Computed values

orthorhombic Tl₂Pt₃Se₄ (Immm, #71); hybrid DFT (HSE06); calculated least direct gap: 1.32 eV
monoclinic CrSiP (C2/m, #12); DFT (r2SCAN); volume: 12.9 Å³ per atom
Ca5SnSb2 (Pnma), no spin; r2SCAN+rVV10; density: 3.67 g/cm³; cohesive energy: 3.55 eV/atom
RuPd (P4/mmm); DFT-PBE; density of states within about 0.4 eV of the Fermi level: 1.488 states/eV per atom